Laboratory data

- YNi5 (polycrystal): Sommerfeld coefficient (experimental) 36 mJ/(mol K²)
- CeSn3 (cubic, low-temperature value, in 10 T field along [100]): Sommerfeld coefficient (experimental) 63 mJ/(mol K²)
- CeSi1.90 (tetragonal, zero field, fit with T^3 ln T spin-fluctuation term): Sommerfeld coefficient (experimental) 185 mJ/(mol K²)
- Ta2AlC (211 MAX phase): Sommerfeld coefficient (experimental) 7.1 mJ/(mol K²)
- YBa2Cu3O7 (normal state, above Tc; optimal oxygen content, O7-δ): Sommerfeld coefficient (experimental) 18 mJ/(mol K²)
- Hg (α (trigonal)): Sommerfeld coefficient (experimental) 1.8 mJ/(mol K²)
- Nb0.6Mo0.4: Sommerfeld coefficient (experimental) 2.9 mJ/(mol K²)
- YB4 (tetragonal): Sommerfeld coefficient (experimental) 1.4 mJ/(mol K²)
- PrTi2Al20 (approximate, 4f part from C/T between 2 and 10 K, above quadrupole ordering): Sommerfeld coefficient (experimental) 100 mJ/(mol K²)
- Sn (white (beta)): Sommerfeld coefficient (experimental) 1.8 mJ/(mol K²)
- Li (low-temperature linear term, rough value): Sommerfeld coefficient (experimental) 1.8 mJ/(mol K²)
- CeAlCu4: Sommerfeld coefficient (experimental) 2200 mJ/(mol K²)